KLaTi2O6 (Amm2), started as Cm
functional: GGA-PBEsol
total-energy difference E − E_Amm2: 0.00 meV atom⁻¹